When Ca3NiMnO6 in R-3c (-2.4% biaxial strain in the (11-20) plane) is calculated with DFT (r2SCAN) (remark: not the ground state), the calculated E_gap is 2.21 eV.
When CaRuSn in P4/nmm is calculated with HSE12s, the frequency of the lowest Γ-point optical mode (negative values denote imaginary frequencies) is 109.9 1/cm.